Calculated properties

serrabrancaite (H$_2$MnPO$_5$) | DFT-HSE06 (remark: not the ground state) | theoretical max. energy gap near E$_F$: 3.440 eV | theoretical gap between the highest occupied and lowest unoccupied levels: 3.440 eV | maximum spin magnetic moment on a single atom: 3.483 μ_B
KCr3O8 [P-1] | EV93 | theoretical max. energy gap near E$_F$: 0.978 eV | theoretical gap between the highest occupied and lowest unoccupied levels: 0.978 eV